{"compound": "Fm-3m Ag(110) on Pmn21 Te2SO7(010), fit 2", "method": "r2SCAN+rVV10", "shortest distance across [Å]": 2.54, "interface dipole [eV]": -0.517}